Computed values

With HSE06, we obtain for the Ni_Cu defect in emplectite (BiCuS2) an E(+/0) - E_VBM of 0.51 eV and a donor ionization energy (+/0) of 0.79 eV.

Calculations on the V_O defect in tin(IV) iodate (Sn(IO3)4) (P-1) (2i Wyckoff site with reduced coordinates (0.27, 0.14, 0.55)) with DD-RSH-CAM (remark: further charges may be stable) yield an E(2+/0) - E_VBM of 2.54 eV and an E_CBM - E(2+/0) of 2.93 eV.

With r2SCAN with HSE06 band edges, we obtain for Pm on Dy's site in Dy2O3 (Ia-3) (site 24d at 0.28 0 0.25) (remark: 4f levels left out) an acceptor ionization energy (0/−) of 5.32 eV and an E_CBM - E(0/−) of 0.16 eV.

With HSE06, we obtain for the Si_Al defect in CuAlTeS (Cc) (remark: further charges may be stable) an E(+/−) - E_VBM of 1.58 eV and an E_CBM - E(+/−) of 0.90 eV.

Calculations on Zr on Y's site in fergusonite YNbO4 (C2/c) with r2SCAN with HSE06 band edges (remark: further charges may be stable) yield an E(+/0) - E_VBM of 4.25 eV and a donor ionization energy (+/0) of 0.99 eV.

With r2SCAN with HSE06 band edges, we obtain for the Cd_Bi defect in BiCdS2Br (C2/m) an E(+/0) - E_VBM of 0.48 eV, a donor ionization energy (+/0) of 2.10 eV, an acceptor ionization energy (0/−) of 0.51 eV and an E_CBM - E(0/−) of 2.07 eV.

Calculations on the V_O–Y_Zr pair in ordered Hf0.5Zr0.5O2 (Pc) (ordered alloy) with HSE06 yield an E(2+/+) - E_VBM of 0.42 eV, an E_CBM - E(2+/+) of 5.16 eV, an E(+/0) - E_VBM of 3.88 eV, a donor ionization energy (+/0) of 1.71 eV, an acceptor ionization energy (0/−) of 4.40 eV and an E_CBM - E(0/−) of 1.18 eV.

Calculations on the N_S defect in AgZn2AlS4 (I-42m) with r2SCAN with HSE06 band edges (remark: further charges may be stable) yield an acceptor ionization energy (0/−) of 0.85 eV and an E_CBM - E(0/−) of 2.24 eV.

Calculations on N on S's site in Sb2AsS2 (C2/m) (site 4i at 0.4 0 0.07) with r2SCAN+rVV10 with HSE06 band edges yield an acceptor ionization energy (0/−) of 0.00 eV and an E_CBM - E(0/−) of 0.64 eV.

With DD-RSH-CAM, we obtain for O vacancy in NaY(PO4)F (C2/m) (site 4i at 0.24 0 0.99) an E(2+/0) - E_VBM of 5.22 eV, an E_CBM - E(2+/0) of 4.75 eV, an E(0/2−) - E_VBM of 8.59 eV and an E_CBM - E(0/2−) of 1.38 eV.

Calculations on the Y_i defect in Y3InO6 (R-3) with r2SCAN with HSE06 band edges (remark: further charges may be stable) yield an E(3+/+) - E_VBM of 2.94 eV and an E_CBM - E(3+/+) of 2.26 eV.

Calculations on the Ga_Zn defect in Zn2GaPN4 (I-4) (Wyck. 2a, frac. coords. 0 0 0) with DD-RSH-CAM yield an E(+/0) - E_VBM of 4.42 eV and a donor ionization energy (+/0) of 0.04 eV.

Calculations on the V_N defect in Mg2ZnN2 (I4/mmm) with HSE06 (remark: further charges may be stable) yield an E(2+/+) - E_VBM of 0.31 eV, an E_CBM - E(2+/+) of 1.02 eV, an E(+/0) - E_VBM of 1.29 eV and a donor ionization energy (+/0) of 0.04 eV.

With r2SCAN with HSE06 band edges, we obtain for La on Sr's site in cubic SrTiO3 (Pm-3m) (remark: further charges may be stable; The perfect crystal gains by a distortion that a defect or a carrier set off in another calculation, so it is probably unstable at 0 K, and these numbers are for the undistorted form) an E(+/0) - E_VBM of 3.34 eV and a donor ionization energy (+/0) of 0.00 eV.

With HSE06, we obtain for Cd vacancy in Ag2CdSnS4 (Pc) an E(0/2−) - E_VBM of 0.83 eV and an E_CBM - E(0/2−) of 0.75 eV.

With DD-RSH-CAM, we obtain for the F_Te defect in Cu2CdGeTe3S (Cm) (Wyck. 2a, frac. coords. 0.63 0 0.19) an E(+/−) - E_VBM of 0.76 eV and an E_CBM - E(+/−) of 0.13 eV.

With r2SCAN, we obtain for the V_Sb–V_Ga pair in gallium antimonide (GaSb) an E(0/2−) - E_VBM of 0.22 eV.

With HSE06, we obtain for the Y_Ti–Mg_Ti pair in anatase titanium dioxide (I41/amd) an E(−/3−) - E_VBM of 1.45 eV and an E_CBM - E(−/3−) of 2.19 eV.

With HSE06, we obtain for O on Se's site in Bi2O2Se (C2/c) an E(2+/0) - E_VBM of 0.80 eV and an E_CBM - E(2+/0) of 0.81 eV.

Calculations on the Cl_O defect in InTa(PO4)2(SO4) (Cc) (Wyck. 4a, frac. coords. 0.44 0.45 0.36) with r2SCAN with HSE06 band edges yield an E(+/0) - E_VBM of 3.74 eV and a donor ionization energy (+/0) of 1.30 eV.

Calculations on the Cl_O defect in BaNiO2 (Cmcm) with HSE06 yield an E(+/0) - E_VBM of 1.24 eV, a donor ionization energy (+/0) of 1.44 eV, an acceptor ionization energy (0/−) of 2.41 eV and an E_CBM - E(0/−) of 0.27 eV.

Calculations on S on O's site next to a vacancy of Si in alpha-quartz SiO2 (P3221) with r2SCAN (remark: S_O–v_Si(-4) may not be converged) yield an E(2−/4−) - E_VBM of 5.94 eV.

Calculations on the La_Ba defect in Ba3NF3 (P21/m) (2e (0.08, 0.25, 0.37)) with r2SCAN with HSE06 band edges (remark: further charges may be stable) yield an E(+/0) - E_VBM of 2.26 eV and a donor ionization energy (+/0) of 0.01 eV.

With r2SCAN, we obtain for the C_O–Al_Ga pair in β-gallium oxide (remark: Al_Ga–C_O(+4) has rearranged away from the named sites; Al_Ga–C_O(+2) has rearranged away from the named sites; the host may rearrange around Al_Ga–C_O(+2)) an E(4+/2+) - E_VBM of 1.29 eV.